{"formula": "FeIrCaGe2", "sg": "F222, #22", "xc": "PBEsol+DMFT", "electronic heat capacity coefficient γ [mJ/(mol K²)]": 26.250}
{"formula": "Ni4Pd2RuFeB4", "sg": "Amm2, #38", "xc": "PBEsol+DMFT", "electronic heat capacity coefficient γ [mJ/(mol K²)]": 38.88}
{"formula": "anti-CdI2-type Ti2O", "case": "-1% strain applied along the [1-100] axis", "xc": "PBEsol+DMFT", "electronic heat capacity coefficient γ [mJ/(mol K²)]": 3.072}
{"formula": "Ga3Rh6Zr2Hf", "sg": "Immm, #71", "case": "at p = 7.5 GPa", "xc": "PBEsol+DMFT", "electronic heat capacity coefficient γ [mJ/(mol K²)]": 7.86}
{"formula": "V2TiCN2", "sg": "P3m1, #156", "xc": "PBEsol+DMFT", "electronic heat capacity coefficient γ [mJ/(mol K²)]": 17.058}
{"formula": "GaCu2AuS4", "sg": "I-42m, #121", "case": "-1% equibiaxial strain in (001)", "xc": "PBEsol+DMFT", "electronic heat capacity coefficient γ [mJ/(mol K²)]": 17.408}
{"formula": "Co5Fe4", "sg": "I4/mmm, #139", "xc": "PBEsol+DMFT", "electronic heat capacity coefficient γ [mJ/(mol K²)]": 113.22}
{"formula": "CaRu3B2", "sg": "P6/mmm", "xc": "PBEsol+DMFT", "electronic heat capacity coefficient γ [mJ/(mol K²)]": 19.926}
{"formula": "Ti2CoSe4", "sg": "C2/m, #12", "xc": "PBEsol+DMFT", "electronic heat capacity coefficient γ [mJ/(mol K²)]": 27.454}
{"formula": "RuFeV2", "sg": "Pmma, #51", "case": "2/2 superlattice", "xc": "PBEsol+DMFT", "electronic heat capacity coefficient γ [mJ/(mol K²)]": 37.020}
{"formula": "IrTiY2Si2", "sg": "P-4m2, #115", "xc": "PBEsol+DMFT", "electronic heat capacity coefficient γ [mJ/(mol K²)]": 22.572}
{"formula": "Mo2Si", "sg": "P-62m, #189", "xc": "PBEsol+DMFT", "electronic heat capacity coefficient γ [mJ/(mol K²)]": 4.512}
{"formula": "cubic SnNb3", "case": "+0.8% strain applied along the [001] axis", "xc": "PBEsol+DMFT", "electronic heat capacity coefficient γ [mJ/(mol K²)]": 17.232, "measured": "unstrained SnNb3 (Pm-3n): Sommerfeld coefficient = 54 mJ/(mol K²) (sintered powder, in 52 kG field, extrapolated to 0 K)"}
{"formula": "Ni2AgIn3", "sg": "Cmmm", "xc": "PBEsol+DMFT", "electronic heat capacity coefficient γ [mJ/(mol K²)]": 8.220}
{"formula": "GaZn2V", "sg": "P4/mmm, #123", "xc": "PBEsol+DMFT", "electronic heat capacity coefficient γ [mJ/(mol K²)]": 4.120}
{"formula": "VHfS4", "sg": "C2/m, #12", "xc": "PBEsol+DMFT", "electronic heat capacity coefficient γ [mJ/(mol K²)]": 23.904}